Crystal	Symmetry	System	Functional	Remark	Association energy for EF = Ev + Eg/2 (positive = bound) [eV]
monoclinic zirconium oxide	#14	Ti dopant on a Zr site adjacent to a Zr vacancy defect	hybrid DFT (HSE06)	Ti_Zr–v_Zr can rearrange into a lower defect; v_Zr can rearrange into a lower defect	0.60